DFT results

According to r²SCAN+rVV10 with HSE06 band edges, the BeAl₂O₄ (100) (olivine type)–Cr (110) interface has an E_c − E_F at the interface of 4.32 eV.
At the r²SCAN + spin-orbit coupling level, Na5TlS4 in P21/m shows an energy separation of the spin-split valence bands of 0.00 meV, a VB spin-splitting coefficient α of 0.00 eV Å, a spin splitting of the conduction band of 0.00 meV and a CB spin-splitting coefficient α of 0.00 eV Å.
According to r²SCAN+rVV10, Al₂BiAs in I4̄2d, no. 122 has an incompressibility K of 60.3 GPa.
According to HSE06 hybrid DFT, SbAlO₃ in R3m, no. 160 has a calculated band gap of 4.29 eV.
According to r2SCAN meta-GGA, the (112̄0) face of Th₄Co₁₇Ir₃ in P6̄2m, no. 189 has a γ_surf of 2.00 J m⁻².
According to r²SCAN with HSE06 band edges, a Li-on-Ca substitution (Li_Ca) in CaY₂ZrO₆ in R3, no. 146 (under the most favorable growth conditions for the defect) has a formation energy at the VBM for charge state +1 of 1.37 eV, a formation energy at the VBM for charge state 0 of 1.92 eV and a formation energy at the VBM for charge state -1 of 3.06 eV.
At the r2SCAN meta-GGA level, iron-cobalt-boron-phosphorus metallic glass (39 at.% Fe, 25 at.% Co, 16 at.% B and 20 at.% P) (remark: a learned potential made the glass) shows a ρ of 7.02 g/cm3.
At the r²SCAN+U level, Li₂Fe₃SnO₈ in Cc, no. 9 shows a volume per atom of 10.5 Å^3/atom.
At the r2SCAN meta-GGA level, CaNi₂Cu₄ in I4/mmm, no. 139 shows a Ni–Ni nearest-neighbor distance of 2.40 Å, a Cu–Cu nearest-neighbor distance of 2.43 Å and a d_NN(Ca–Cu) of 2.68 Å.
According to r²SCAN+U, Rb₂UBr₅F in Cm, no. 8 has a Br 4p orbital occupancy per atom of 5.4, a mean energy of the filled bromine 4p states measured from the valence band edge of -2.01 eV, a F 2p orbital occupancy per atom of 5.4 and a mean energy of the filled fluorine 2p states measured from the valence band edge of -5.07 eV.
At the r²SCAN+U level, MnSeO4 in Pnma shows a formation enthalpy of -1.31 eV/atom.
According to r2SCAN meta-GGA, columbite-type MgNb₂O₆ has an elastic tensor component C44 of 79.3 GPa, an elastic tensor component C55 of 98.5 GPa and an elastic tensor component C66 of 69.6 GPa.
According to PET-MAD-S 1.6+D3(BJ) (machine-learned potential), Cs3KAg2As2 in Pm has a compression modulus of 21 GPa.
At the r2SCAN meta-GGA level, Nb₁₄WRh in Cmmm, no. 65 shows a resistivity–mean free path product along the worst axis of 10.4 ×10⁻¹⁶ Ω m².
At the Meep, on r²SCAN+U with the gap of HSE06 level, TiVO₄ in Amm2, no. 38 shows a wire-grid polarisation extinction ratio for 248 nm light of 33.8 dB and a pass-axis transmittance of the wire grid at 248 nm of 37 %.
According to r2SCAN meta-GGA, Ca6Sn2O in P-3m1 has an electric field gradient V_zz at Ca of -0.93 ×10²¹ V/m², a Ca-site field-gradient asymmetry parameter of 0.94, a Ca quadrupolar coupling constant C_Q (absolute value) of 0.918 MHz, a highest ν_NQR(Ca) of 0.178 MHz, an electric field gradient V_zz at Sn of 3.80 ×10²¹ V/m² and a Sn-site field-gradient asymmetry parameter of 0.00.
According to r2SCAN meta-GGA, HfTiMoRh in F4̄3m, no. 216 has an Im ε_inter at ħω = 3 eV of 23 and an Im ε_inter at ħω = 5 eV of 11.
At the DFT (PBEsol) level, Pb₃MgSe₂Te₂ in R3m, no. 160 (under biaxial strain of +1% in the (101̄0) plane) shows a lowest Γ-point phonon frequency excluding acoustic modes (imaginary reported as negative) of 37.43 1/cm.
According to r2SCAN meta-GGA, SrRhIrSi₂ in I4̄m2, no. 119 has a resistivity–mean free path product along the worst axis of 23.9 ×10⁻¹⁶ Ω m².
According to rev-vdW-DF2, Y₂HfP₃ in I4/mmm, no. 139 has an electronic DOS in a window of about ±0.2 eV centered on the Fermi energy of 0.246 states/eV per atom.
According to r2SCAN meta-GGA, Sc₄InN₃ in P6₃/mmc, no. 194 has an Im ε_inter at ħω = 0.5 eV of 12, an Im ε_inter at ħω = 0.75 eV of 9.9, an Im ε_inter at ħω = 1 eV of 22, an Im ε_inter at ħω = 1.25 eV of 20, an Im ε_inter at ħω = 1.5 eV of 15 and an Im ε_inter at ħω = 2 eV of 7.4.
According to r2SCAN meta-GGA, SrCaNF in R3m has a max. EO coefficient r_ij of 6.97 pm/V, a maximum electro-optic figure of merit n³r of 68.5 pm/V and a max. EO figure of merit n³r/ε_r (ε_r parallel to the field) of 5.14 pm/V.
At the r2SCAN meta-GGA level, YWN₃ in Pm, no. 6 (temp. 300 K) shows a lattice thermal conductivity along the a axis of 14 W/(m·K), a κ_ph ∥ b of 25 W/(m·K) and a lattice thermal conductivity κ_l in the c direction of 15 W/(m·K).
According to r2SCAN meta-GGA, Co₂Ge₃ in C2/c, no. 15 has a density of electronic states at ε_F of 0.34 per eV per atom.